Ca8N4Se (F-43m) was studied in r²SCAN, where its Ca-projected mean phonon frequency equals 197 cm^-1, its N-projected mean phonon frequency equals 341 cm^-1 and its Se-projected mean phonon frequency equals 127 cm^-1.